Simulation summary

formula; space group; theory; result
SrCuF4; I4/mcm; r²SCAN; "conventional cell volume 339.4 Å³; number of formula units Z 4"
InGaP₂; Pmn2₁; PET-OMAD-S+D3(BJ) (machine-learned potential); "conventional cell volume 176.1 Å³; number of formula units Z 2"
LiClF₂; P6₃/mmc; PET-MAD-S 1.6 (machine-learned potential); "conventional cell volume 107.4 Å³; number of formula units Z 2"
LiTi5Sn3; P-62m; GGA-PBE; "conventional cell volume 330.3 Å³; number of atoms in the cell 18"
HfTe₃O₈; Ia3̄; r²SCAN; "conventional cell volume 1464 Å³; number of atoms in the cell 96; volume per atom 15.25 Å³"
WHfSi₂; P6̄m2; r²SCAN; "conventional cell volume 65.06 Å³; number of atoms in the cell 4"
CaMg₂Bi₂; P3̄m1; r²SCAN+D4; "conventional cell volume 148.8 Å³; number of atoms in the cell 5"
BaInAu2Zn; I-4m2; r²SCAN-L; "conventional cell volume (Z = 2) 251.9 Å³; volume per atom 25.19 Å³"
Sr4ZnO5; I4; GGA-PBEsol; conventional cell volume (20 atoms) 312.9 Å³
Pb2WO5; C2/c; r²SCAN; conventional cell volume (32 atoms) 479.9 Å³
Fe₆Co; I4/mmm; r²SCAN; conventional cell volume (14 atoms) 162.3 Å³
Sr₂IrPt₃Al₄; P4̄m2; r²SCAN+SOC; "conventional cell volume 193.2 Å³; number of formula units Z 1"
Hf₅ZrSe₈; P1; r²SCAN; conventional cell volume (14 atoms) 307.8 Å³
W₅MoN₆; P6̄m2; MACE-MPA-0 (machine-learned potential); conventional cell volume (Z = 1) 118.3 Å³
WMo4; C2/m; GGA-PBEsol; "conventional cell volume 154.0 Å³; number of formula units Z 2"
B₂PN; I4̄2d; vdW-DF2; conventional cell volume (Z = 4) 143.7 Å³
rutile-type nickel fluoride; -; PET-OMat-S (machine-learned potential); conventional cell volume (6 atoms) 69.05 Å³
ThTe (thorium monotelluride); Fm3̄m; r²SCAN+rVV10; conventional cell volume (Z = 4) 249.4 Å³
Ge4C; Imma; GGA-PBEsol; "conventional cell volume (Z = 4) 368.2 Å³; volume per atom 18.41 Å³"
Mg₂Zr₂Cd; I4/mmm; r²SCAN; "conventional cell volume (10 atoms) 218.6 Å³; volume per atom 21.86 Å³"
Fe(TeO₃)F; P2₁/c; r²SCAN+U; conventional cell volume (24 atoms) 323.0 Å³
HfZr₃O₈; Amm2; r²SCAN; conventional cell volume (24 atoms) 269.9 Å³
Sr₂MnZn₂Sb₂O₂; I4/mmm; r²SCAN; "conventional cell volume (Z = 2) 356.9 Å³; volume per atom 19.83 Å³"
C₂₂H₁₄N₂; P2₁/c; r²SCAN+D3(BJ)-ATM; "conventional cell volume (76 atoms) 696.2 Å³; volume per atom 9.161 Å³"
Na₂CdH₄; P2₁/m; r²SCAN; conventional cell volume (Z = 2) 208.3 Å³
La₂V₂C₃; C2/m; GGA-PBEsol; conventional cell volume (Z = 2) 217.2 Å³
Zr₄Au; I4/mmm; r²SCAN; "conventional cell volume (Z = 2) 218.7 Å³; volume per atom 21.87 Å³"
LaCu₂Au; Cmcm; GGA-PBEsol; "conventional cell volume 311.7 Å³; number of formula units Z 4"
KCd₂Ge₂; I4/mmm; r²SCAN; "conventional cell volume 243.1 Å³; number of formula units Z 2"
Ta₂P₃; C2/m; HSE; conventional cell volume (20 atoms) 346.8 Å³
Ta₂Ni₄AlGe₅; I4/mmm; r²SCAN; "conventional cell volume 328.5 Å³; number of atoms in the cell 24"
TlTaO₃; R3m; r²SCAN; "conventional cell volume (hexagonal axes, 15 atoms) 201.8 Å³; volume per atom 13.45 Å³"